{"compound": "Ti3MoCo2Si2Ge", "space_group": "Pm", "method": "hybrid DFT (HSE06)", "remark": "doubtful: it includes the strain energy of another functional's geometry", "formation energy referenced to the Amm2 phases of Ti3MoCo2Si3 and Ti3MoCo2Ge3 [meV per atom]": -18.32}